NiPtCu6 [P4/mmm]; r²SCAN; CIELAB lightness L*: 83; redness (a*): 1; CIELAB b*: 2; C*: 2
CuMoTi2 [P4/mmm]; r²SCAN; CIELAB lightness L*: 80; redness (a*): -1; CIELAB b*: -1; C*: 1
PtScB4 [Pbam]; r²SCAN; CIELAB lightness L*: 69; redness (a*): 0.00; CIELAB b*: -3; C*: 3
Rh3Mn2La [P6/mmm]; r²SCAN; CIELAB lightness L*: 80; redness (a*): 2; CIELAB b*: 3; C*: 4
Al5Rh2Ac [Immm]; r²SCAN; CIELAB lightness L*: 76; redness (a*): 2; CIELAB b*: 3; C*: 4
Ti2Nb2Mo3 [C2/m]; r²SCAN; CIELAB lightness L*: 81; redness (a*): 1; CIELAB b*: 2; C*: 2
Sn2PtLa2 [C2/m]; r²SCAN; CIELAB lightness L*: 75; redness (a*): 0.00; CIELAB b*: 2; C*: 2
TiCoNi2 [I4/mmm]; r²SCAN; CIELAB lightness L*: 80; redness (a*): 1; CIELAB b*: -4; C*: 4